Simulation summary

compound & space group & functional & result \\
\hline
C$_{12}$H$_{14}$CdCl$_2$N$_2$ & P2$_1$/c, no. 14 & r2SCAN+rVV10 & energy above hull 148 meV/atom; cohesive energy 4.67 eV/atom; density 1.95 g/cm³ \\
Sr$_2$Cr$_2$F$_{10}$·H$_2$O & Cmce, no. 64 & r2SCAN+U & energy above hull 0.0 meV/atom; density 3.93 g/cm³ \\
CuAu$_2$InO$_6$ & C2/c, no. 15 & r2SCAN+U+rVV10 & energy above hull 64 meV/atom; density 8.75 g/cm³; formation energy with spin-orbit coupling -0.721 eV/atom \\
ordered K$_{0.5}$Li$_{0.5}$I$_{0.5}$Br$_{0.5}$ & P3m1, no. 156 & r2SCAN+rVV10 & energy above hull 77 meV/atom; cohesive energy 3.01 eV/atom; density 3.01 g/cm³; formation energy with spin-orbit coupling -1.629 eV/atom \\
MgV2Br6 & C2/m & r2SCAN+U+rVV10 & energy above hull 0.0 meV/atom; density 4.32 g/cm³ \\
Hg3In4Cl4 & Amm2 & r2SCAN+rVV10 & energy above hull 55 meV/atom; cohesive energy 2.33 eV/atom; density 6.51 g/cm³; formation energy with spin-orbit coupling -0.665 eV/atom \\
C$_{10}$H$_9$CuN$_2$O$_8$ & P$\bar{1}$, no. 2 & r2SCAN+rVV10 & energy above hull 172 meV/atom; cohesive energy 5.08 eV/atom; density 2.14 g/cm³ \\
olivine-type LiNiAsO$_4$ & - & r2SCAN+U & energy above hull 5 meV/atom; density 4.59 g/cm³ \\
Ba2La3Cu2CmO10 & Amm2 & r2SCAN+U & energy above hull 2 meV/atom; density 7.52 g/cm³; net moment 5 μB per formula unit; formation energy with spin-orbit coupling -2.931 eV/atom \\
Y$_4$N$_2$SeS$_2$ & C2/m, no. 12 & r²SCAN & energy above hull 19 meV/atom; cohesive energy 6.01 eV/atom; density 4.44 g/cm³ \\
Cu$_2$CrSe$_4$ & I$\bar{4}$2m, no. 121 & r2SCAN+rVV10 & energy above hull 144 meV/atom; cohesive energy 3.56 eV/atom; density 5.39 g/cm³ \\
MgGa4O7 & C2/c & r²SCAN & energy above hull 41 meV/atom; cohesive energy 4.97 eV/atom; density 4.68 g/cm³ \\